Calculated properties

When glassy In₂O₃-HfO₂-Ga₂O₃ (33.3 mol% HfO₂ and 4.2 mol% Ga₂O₃, balance In₂O₃) is calculated with r2SCAN+rVV10 (remark: a learned potential made the glass), the vibrational entropy at 300 K is 2.66 k_B per atom and the zero-point energy is 61.7 meV/atom.
We ran r2SCAN+rVV10 on glassy Si₀.₄₂Ti₀.₃₂Ge₀.₂₆O₂ (remark: a learned potential made the glass) and found that its vibrational entropy at 300 K is 2.00 k_B per atom and its zero-point energy is 88.7 meV/atom.
When non-crystalline Co₆₀Fe₂₉P₁₁ is calculated with r²SCAN (remark: a learned potential made the glass), the vibrational entropy at 300 K is 3.55 k_B per atom and the zero-point energy is 37.8 meV/atom.
When amorphous N55Si45 at 3.076 g/cm³ is calculated with r2SCAN+rVV10 (remark: a learned potential made the glass), the vibrational entropy at 300 K is 1.20 k_B per atom and the zero-point energy is 108 meV/atom.
We ran r2SCAN+rVV10 on glassy Ge₀.₁Te₀.₁Se₀.₈ (remark: a learned potential made the glass) and found that its vibrational entropy at 300 K is 5.29 k_B per atom and its zero-point energy is 24.7 meV/atom.
We ran r²SCAN on non-crystalline B₂₀Fe₆₇W₈Zr₅ (remark: a learned potential made the glass) and found that its vibrational entropy at 300 K is 3.10 k_B per atom and its zero-point energy is 47.9 meV/atom.
When amorphous As27Si10Ge9Se54 is calculated with r2SCAN+rVV10 (remark: a learned potential made the glass), the vibrational entropy at 300 K is 4.59 k_B per atom and the zero-point energy is 31.4 meV/atom.
We ran r2SCAN+rVV10 on amorphous Si73Al15Sr12 oxide (remark: a learned potential made the glass) and found that its vibrational entropy at 300 K is 1.85 k_B per atom and its zero-point energy is 97.9 meV/atom.
We ran r2SCAN+rVV10 on glassy SiO₂-La₂O₃-MgO (22 mol% La₂O₃ and 11 mol% MgO, balance SiO₂) (remark: a learned potential made the glass) and found that its vibrational entropy at 300 K is 2.21 k_B per atom and its zero-point energy is 83.9 meV/atom.
We ran r2SCAN+rVV10 on amorphous Sb32Te50Se18 (remark: a learned potential made the glass) and found that its vibrational entropy at 300 K is 5.97 k_B per atom and its zero-point energy is 17.7 meV/atom.
When glassy La₂O₃-TiO₂ (43.9 mol% La₂O₃, balance TiO₂) is calculated with r2SCAN+rVV10 (remark: a learned potential made the glass), the vibrational entropy at 300 K is 2.72 k_B per atom and the zero-point energy is 60.4 meV/atom.
We ran r2SCAN+rVV10 on glassy Si₀.₉₂Ca₀.₀₈OxNy (N/(N+O) = 0.76) (remark: a learned potential made the glass) and found that its vibrational entropy at 300 K is 1.36 k_B per atom and its zero-point energy is 107 meV/atom.
We ran r2SCAN+rVV10 on glassy Sb₁₈Se₅Si₇Te₇₀ (remark: a learned potential made the glass) and found that its vibrational entropy at 300 K is 5.89 k_B per atom and its zero-point energy is 19.8 meV/atom.
We ran r²SCAN on non-crystalline B₁₆Co₆₉Fe₁₅ (remark: a learned potential made the glass) and found that its vibrational entropy at 300 K is 3.14 k_B per atom and its zero-point energy is 46.2 meV/atom.
When amorphous Si61Zr39 oxide is calculated with r2SCAN+rVV10 (remark: a learned potential made the glass), the vibrational entropy at 300 K is 1.96 k_B per atom and the zero-point energy is 90.1 meV/atom.
When glassy In₂O₃-HfO₂-SiO₂ (27.9 mol% HfO₂ and 25 mol% SiO₂, balance In₂O₃) is calculated with r2SCAN+rVV10 (remark: a learned potential made the glass), the vibrational entropy at 300 K is 2.50 k_B per atom and the zero-point energy is 69.4 meV/atom.
When glassy Si₀.₇Mg₀.₃OxNy (N/(N+O) = 0.31) is calculated with r2SCAN+rVV10 (remark: a learned potential made the glass), the vibrational entropy at 300 K is 1.61 k_B per atom and the zero-point energy is 98.8 meV/atom.
When glassy As₁₄Sb₂₂Se₆₄ is calculated with r2SCAN+rVV10 (remark: a learned potential made the glass), the vibrational entropy at 300 K is 5.29 k_B per atom and the zero-point energy is 23.3 meV/atom.
When non-crystalline Fe₀.₇B₀.₃ is calculated with r²SCAN (remark: a learned potential made the glass), the vibrational entropy at 300 K is 2.67 k_B per atom and the zero-point energy is 56.0 meV/atom.
When amorphous N50Si50 at 2.854 g/cm³ is calculated with r2SCAN+rVV10 (remark: a learned potential made the glass), the vibrational entropy at 300 K is 1.35 k_B per atom and the zero-point energy is 101 meV/atom.
When glassy Al₀.₇₄Si₀.₁₈B₀.₀₈OxNy (N/(N+O) = 0.34) is calculated with r2SCAN+rVV10 (remark: a learned potential made the glass), the vibrational entropy at 300 K is 1.47 k_B per atom and the zero-point energy is 98.7 meV/atom.
We ran r2SCAN+rVV10 on glassy La₀.₆₁Al₀.₃₉OxNy (N/(N+O) = 0.05) (remark: a learned potential made the glass) and found that its vibrational entropy at 300 K is 2.63 k_B per atom and its zero-point energy is 64.9 meV/atom.
We ran r2SCAN+rVV10 on amorphous Pb36La14Te50 oxide (remark: a learned potential made the glass) and found that its vibrational entropy at 300 K is 3.49 k_B per atom and its zero-point energy is 52.9 meV/atom.
We ran r2SCAN+rVV10 on glassy As₁₀Ge₂₄Se₈Te₅₈ (remark: a learned potential made the glass) and found that its vibrational entropy at 300 K is 5.56 k_B per atom and its zero-point energy is 21.5 meV/atom.